First-principles data

r2SCAN+SOC gives BaSn2 (P63/mmc) a cell volume of 216.7 Å³, a number of atoms in the cell of 6 and a volume per atom of 36.12 Å³.
SevenNet-0 (machine-learned potential) predicts that Ta2Nb2TiMoN6 (P-6) has a cell volume (12 atoms) of 137.5 Å³.
r²SCAN predicts that Ba2GeNi2P (Cmc2_1, No. 36) has a cell volume (24 atoms) of 571.2 Å³ and a volume per atom of 23.80 Å³.
r²SCAN gives La2Se4Sr (Fd-3m, No. 227) a cell volume (Z = 8) of 2026 Å³.
r²SCAN gives GeKZn (P4/nmm, No. 129) a cell volume of 151.1 Å³, a number of formula units Z of 2 and a volume per atom of 25.19 Å³.
WC gives α-Ge a cell volume of 184.1 Å³ and a number of atoms in the cell of 8.
PBEsol gives Cl6RaSn (R-3, No. 148) a cell volume (hexagonal axes, 24 atoms) of 631.8 Å³ and a volume per atom of 26.33 Å³.
HSE06 gives GeO2 (I-43m, No. 217) a cell volume of 740.5 Å³, a number of atoms in the cell of 36 and a volume per atom of 20.57 Å³.
r2SCAN+rVV10 gives BiRhTe (Pc, No. 7) a cell volume of 436.1 Å³, a number of formula units Z of 6 and a volume per atom of 24.23 Å³.
HSE06 predicts that Ir2MoTiY (I-4m2, No. 119) has a cell volume (Z = 2) of 190.2 Å³ and a volume per atom of 19.02 Å³.
PET-OMat-S+D3(BJ) (machine-learned potential) gives In2N4SnZn (I-4, No. 82) a cell volume of 234.6 Å³ and a number of formula units Z of 2.
LDA predicts that Cd4Sb2Se (P-6m2) has a cell volume (7 atoms) of 227.0 Å³.